BaLaSb2Te6 (space group P21/c); r2SCAN+rVV10 shifted to the HSE06 gap; calculated absorption edge offset above E_g 0.51 eV; lowest photon energy with direct absorption coefficient α_dir ≥ 10 μm⁻¹ 1.14 eV; direct contribution to the absorption coefficient at 589 nm 60 per μm; photovoltaic efficiency limit of a 0.5 μm film from direct optical transitions 7.8 %
Pt5NiGe3 (space group Amm2); DFT-PBEsol; E_form -0.4 eV per atom
Zr4ZnGaC2 (space group P-6m2); r2SCAN+D3(BJ)-ATM; density of electronic states g(E) within roughly 0.4 eV on either side of the Fermi level 0.524 states/eV per atom
rhombohedral Na2SrPbCl6 (space group R3); MACE-MPA-0 (machine-learned potential); lowest ω_opt(Γ) (< 0 if imaginary) 60.33 cm^-1
orthorhombic WAlO4 (space group Cmmm), ε_biax = +1% in the (001) plane; PET-OMAD-S (machine-learned potential) (remark: without LO-TO splitting); highest phonon wavenumber at q = 0 (without LO–TO splitting) 840 cm^-1
tetragonal Ba2Sc2Sb2P (space group I4/mmm), (100) surface plane, 9.8 Å slab; DFT-HSE06; calculated band gap E_g 0.0 eV
Sc3Ru3Ge2P (space group P-62m); DFT-r2SCAN; average Bader charge of Sc 1.58 e; average Bader charge of Ru -0.62 e; average Bader charge of Ge -1.16 e; average Bader charge of P -0.56 e
tetragonal Ba4Sn3O10 (space group I4/mmm); DFT-r2SCAN; specific heat (300 K) 0.339 J g⁻¹ K⁻¹